Calculated properties

r²SCAN run on Mo₄Si₃W (I4/mcm) finished: second-order elastic constant C11 = 472 GPa, second-order elastic constant C12 = 185 GPa, second-order elastic constant C13 = 151 GPa, second-order elastic constant C33 = 439 GPa, second-order elastic constant C44 = 113 GPa, second-order elastic constant C66 = 149 GPa
r²SCAN run on Ag2Au3Zn8 (C2/m) finished: reflectivity (450 nm) = 70 %, reflectivity (550 nm) = 71 %, reflectivity (633 nm) = 78 %, reflectivity (650 nm) = 79 %
r²SCAN+U run on KO₃U (Pm3̄m), neutral oxygen vacancy, O-rich finished: E_form = 5.29 eV
r²SCAN shifted to the HSE06 gap run on O₈P₂PbPt (C2/m) finished: refractive index n (λ → ∞) = 1.98, optical dielectric constant = 3.92, refractive index at a wavelength of 589 nm = 2.04, long-wavelength birefringence = 0.110, 589 nm birefringence = 0.130, Abbe number = 23
r²SCAN run on potassium trifluorostannate(II) (P1̄) finished: hull distance = 0.0 meV/atom, cohesive energy = 4.06 eV per atom, crystal density = 3.83 g/cm³, spin-orbit-corrected formation energy per atom = -2.705 eV per atom
HSE06 run on SbSrZn (C2/m) finished: calculated band gap = 0.72 eV
r²SCAN run on GeSiV₂Zr₂ (P4mm) finished: formation energy = -0.78 eV per atom
HSE06 run on C₁₂H₁₄Cl₂N₂O₂ (C2/c) finished: calculated lowest direct bandgap = 5.19 eV, calculated electronic band gap E_g with SOC included = 5.05 eV
GGA-PBEsol run on YNi2Ge2 (I4/mmm) finished: DOS within ~0.2 eV of E_F = 0.667 states/eV per atom, intraband plasma frequency ω_p (isotropic average) = 4.775 eV, Drude plasma frequency for light polarized in the basal plane = 4.313 eV, free-carrier plasma energy in the c direction = 5.585 eV, ρ × λ (directional average) = 11.26 10⁻¹⁶ Ω m², ρλ figure of merit for basal-plane transport = 12.47 10⁻¹⁶ Ω m²
r²SCAN+rVV10 run on Br₈H₂OsRb (P1̄) finished: hole effective mass at 14° from the b axis = 5.0 m0, m_h* (20° from a*) = 8.0 m0, hole effective mass at 19° from the normal to the ab plane = 14 m0
r²SCAN run on B₆Fe₂₁W₂ (Fm3̄m) finished: magnetic moment at the W site = -0.66 μ_B, magnetic moment at the B site = -0.20 μ_B
r²SCAN run on PtRuSi₂Y (I4̄m2) finished: DOS at E_F with SOC = 0.39 per eV per atom, E_coh with spin-orbit coupling = 6.01 eV per atom
r²SCAN run on GaPd₁₂Y₃ (P4/mmm) finished: worst-axis ρ_0λ = 21.9 ×10⁻¹⁶ Ω m²
r²SCAN run on Fe₅Ti (Cmmm) finished: magnetization = 1.67 T, electron spin polarisation at ε_F = -46 %
G0W0 with spin-orbit coupling run on O₂₄Sb₁₅Y (Pm) finished: calculated band gap = 4.00 eV
r²SCAN+rVV10 run on P21/c La2SiO5(100) on Fm-3m Mg2Ge(111) finished: separation work = 1.13 J m⁻², minimum interfacial distance = 1.95 angstrom, dipole potential step across the interface = -1.62 eV
HSE06 + SOC run on BaO2 (Cmce), holes (remark: The holes are so heavy that they may hop rather than move in bands, which the calculation assumes) finished: thermopower S with 1e+18 carriers/cm³ at 600 K = 768 μV K⁻¹, thermopower S with 1e+19 carriers/cm³ at 600 K = 570 μV K⁻¹, thermopower S with 1e+20 carriers/cm³ at 600 K = 371 μV K⁻¹, thermopower S with 1e+21 carriers/cm³ at 600 K = 173 μV K⁻¹
strained cells' levels (r²SCAN, without spin-orbit coupling) run on SrCuAs (P63/mmc) finished: DP constant for holes = 2.9 eV
MACE-MPA-0 (machine-learned potential) run on Cs4Pd2Te3Se (Cmc21), Cm order with 50% unlike pairs finished: aggregate shear-wave velocity V_S = 1.073 km s⁻¹, Debye temperature derived from elastic moduli = 106.7 K
GGA-PBEsol run on O₄PbSi (P2/c) finished: lowest zone-centre optic mode frequency (negative when imaginary) = 96.15 1/cm, Tr(κ_L)/3 at room temperature = 10.17 W/mK, orientation-averaged phonon thermal conductivity at room temperature for isotopically pure material = 10.21 W/mK
BEEF-vdW run on GaMoO₄ (Cmmm) finished: cell volume per atom = 10.9 A^3/atom
r²SCAN run on YAg2SnSe4 (P2/m) finished: imaginary part of the dielectric constant due to interband transitions at 3 eV = 9.4, imaginary part of the dielectric constant due to interband transitions at 5 eV = 10
TASK run on Al2AsSb (P3m1), at 0.5 GPa finished: calculated direct band gap = 1.637 eV
AMSET (on r²SCAN's bands) run on ordered CdSe₀.₂₅S₀.₇₅ (I4̄2m) finished: electron mobility in the photodiode = 323.0 cm2/V·s, photodiode hole mobility μ_h = 18.7 cm2/V·s